Calculated properties

DFT-r2SCAN predicts that tetragonal Bi₂O₂Se (bismuth oxyselenide) in I4/mmm has a unit cell volume (Z = 2) of 186.2 Å³ and a volume per atom of 18.62 Å³.

DFT (LDA) predicts that tetragonal AlCu₄Mg₃ in I4/mmm has a unit cell volume of 225.3 Å³ and a number of atoms in the cell of 16.